Simulation summary

Zn₂MgY₃ (P4/mmm)
functional: DFT-r2SCAN
volume of the unit cell (Z = 1): 145.8 Å³

CsGdCl4 (P-1)
functional: DFT-r2SCAN
unit cell volume: 377.2 Å³
number of atoms in the cell: 12

tantalum arsenide (I4₁md)
functional: SevenNet-0 (machine-learned potential)
cell volume: 141.5 Å³
number of atoms in the cell: 8
volume per atom: 17.68 Å³

TlAl3Mo3O11 (P63mc)
functional: DFT-r2SCAN
conventional cell volume: 380.9 Å³
number of atoms in the cell: 36

Zn₃MgSe₂Te₂ (Amm2)
functional: DFT-PBEsol
cell volume: 418.1 Å³
number of formula units Z: 2

palladinite (palladium oxide)
functional: DFT-r2SCAN
volume of the unit cell: 50.04 Å³
number of atoms in the cell: 4
volume per atom: 12.51 Å³

BiAgLaSb (P4/nmm)
functional: DFT-PBE
unit-cell volume (Z = 2): 223.3 Å³

cobalt phosphosulfide (Pca2₁)
functional: DFT-r2SCAN
unit cell volume: 157.5 Å³
number of atoms in the cell: 12

Ti₂ZrPb₃O₉ (Pmm2)
functional: DFT-r2SCAN
unit-cell volume: 203.4 Å³
number of formula units Z: 1

ZnHg₂SSe₂ (P3m1)
functional: DFT-PBEsol
volume of the conventional unit cell: 305.2 Å³
number of atoms in the cell: 12

WVKCl₆ (P1)
functional: r²SCAN+U+rVV10
volume of the unit cell (9 atoms): 244.5 Å³

Li₂NaSb (Amm2)
functional: SevenNet-0 (machine-learned potential)
volume of the unit cell: 239.2 Å³
number of formula units Z: 2
volume per atom: 29.89 Å³

FeHgMg₁₄Si₈O₃₂ (P-1)
functional: r²SCANh
unit-cell volume (56 atoms): 588.0 Å³

HS₂O₃Cl₃ (P-1)
functional: r²SCAN+D4
volume of the unit cell: 323.8 Å³
number of atoms in the cell: 18

ZrHfBe₁₀ (P6/mmm)
functional: PET-OMAD-S (machine-learned potential)
volume of the conventional unit cell: 121.8 Å³
number of formula units Z: 1

Pd₅Co (P-62m)
functional: SCAN+rVV10
unit cell volume (6 atoms): 85.45 Å³

ordered AlClI₀.₅Br₁.₅ (P1)
functional: vdW-DF3-opt1
conventional cell volume: 215.9 Å³
number of atoms in the cell: 8

Cd₄S₃Te (Pm)
functional: DFT (LDA)
conventional cell volume: 206.2 Å³
number of formula units Z: 1

SnMg₃SSe₃ (Cm)
functional: DFT-PBEsol
unit-cell volume: 339.2 Å³
number of atoms in the cell: 16

Al₂CuCo (Pmc2₁)
functional: optB88-vdW
conventional cell volume (Z = 2): 101.8 Å³

GaBa₂Sb₂ (Cmc2₁)
functional: DFT-PBEsol
unit cell volume: 737.1 Å³
number of atoms in the cell: 20

RuFeTa₆ (C2/m)
functional: r²SCAN+rVV10
conventional cell volume: 518.9 Å³
number of formula units Z: 4

Cs2GaF5 (P4/mmm)
functional: DFT-r2SCAN
cell volume V (Z = 1): 172.4 Å³
volume per atom: 21.55 Å³

germanium telluride (F-43m)
functional: DFT-PBEsol
unit cell volume: 291.5 Å³
number of formula units Z: 4